Calculated properties

Ta3NbAs3P [#5] by SCAN -> cell volume 267.0 Å³, number of formula units Z 2, volume per atom 16.69 Å³
InS [Pnnm] by PBEsol (remark: doubtful: it relaxed to a cell whose proportions differ from the given one's by over 8%) -> volume of the unit cell (Z = 4) 184.5 Å³
InGa7Se8 (indium gallium selenide) [#156] by SevenNet-0+D3(BJ) (machine-learned potential) -> unit cell volume (16 atoms) 406.3 Å³
GeO2 [#15] by r2SCAN -> unit-cell volume 633.2 Å³, number of formula units Z 16
intermetallic Sc2Ag [#139] by MS1 -> unit cell volume (6 atoms) 133.3 Å³
intermetallic YNiAl2 [#63] by HSEsol -> volume of the conventional unit cell (Z = 4) 276.8 Å³
Cd3Hg2S5 (cadmium mercury sulfide) [#119] by Stillinger-Weber (force field) -> cell volume V (20 atoms) 499.1 Å³
Mo2S3 (molybdenum sulfide) [#11] by PBE+D3 -> unit cell volume 159.4 Å³, number of atoms in the cell 10
Cd5ZnSeS3Te2 [Cm] by PET-OMAD-S (machine-learned potential) -> unit cell volume 653.9 Å³, number of formula units Z 2
delafossite CuInO2 [R-3m] by PBEsol -> unit cell volume (hexagonal axes, Z = 3) 163.6 Å³, volume per atom 13.64 Å³
intermetallic Mo2PtCu [#25] by r2SCAN -> volume of the unit cell 57.80 Å³, number of atoms in the cell 4
IrCuGe4 [I4/mcm] by r2SCAN -> unit-cell volume (Z = 4) 380.6 Å³
AgTeF6 [Fm-3m] by PET-MAD-S 1.6 (machine-learned potential) -> unit cell volume (32 atoms) 644.4 Å³, volume per atom 20.14 Å³
Y2ZnHg [Fm-3m] by PBE -> volume of the unit cell (16 atoms) 392.5 Å³, volume per atom 24.53 Å³
CsCNO [#62] by MACE-MPA-0 (machine-learned potential) -> conventional cell volume (16 atoms) 403.3 Å³
La2FeZnO6 (lanthanum iron zinc oxide) [#148] by r2SCAN (remark: doubtful) -> volume of the unit cell (hexagonal axes) 357.8 Å³, number of atoms in the cell 30, volume per atom 11.93 Å³
ScInN2 (scandium indium nitride) [#166] by MACE-MPA-0 (machine-learned potential) -> volume of the unit cell (hexagonal axes) 146.1 Å³, number of atoms in the cell 12, volume per atom 12.17 Å³
In6SbAs4P [#8] by BLYP+D3(BJ) -> volume of the unit cell (Z = 2) 711.4 Å³
Ba2ZnO3 (barium zinc oxide) [#15] by PBEsol -> volume of the conventional unit cell 814.1 Å³, number of atoms in the cell 48
Sn3Ge5Pb6 [#8] by PBEsol -> unit cell volume (28 atoms) 917.0 Å³
Ca6Mg2N (calcium magnesium nitride) [#225] by PBEsol -> volume of the unit cell (Z = 4) 1065 Å³, volume per atom 29.57 Å³
GaAlP2 [P3m1] by PET-OMat-S (machine-learned potential) -> volume of the unit cell (4 atoms) 83.58 Å³
AsI2F3 [#82] by r2SCAN+D4 -> cell volume V (24 atoms) 594.2 Å³
CdSnPAs [#160] by PBE+D3 -> unit cell volume (hexagonal axes) 332.0 Å³, number of formula units Z 3
K2TlTe2 [Ibam] by r2SCAN+rVV10 -> cell volume V 797.4 Å³, number of atoms in the cell 20
intermetallic RuCu4Ni4 [#139] by HSE12s -> unit cell volume (Z = 2) 221.9 Å³, volume per atom 12.33 Å³
HgZnTe2 (mercury zinc telluride) [#115] by Stillinger-Weber (force field) -> unit cell volume 123.7 Å³, number of atoms in the cell 4
B20-type MnGe by HSE06 (remark: doubtful) -> volume of the unit cell (Z = 4) 133.8 Å³
intermetallic HfRuAl2 [#119] by r2SCAN -> unit-cell volume 124.7 Å³, number of atoms in the cell 8
SnGeTe2 [Pm] by rVV10 -> unit cell volume (4 atoms) 138.1 Å³
CdBe2Se3 (cadmium beryllium selenide) [#36] by r2SCAN+rVV10 -> conventional cell volume (Z = 4) 484.6 Å³
GaAl2P3 [I-4m2] by PET-OMat-S (machine-learned potential) -> cell volume 250.6 Å³, number of atoms in the cell 12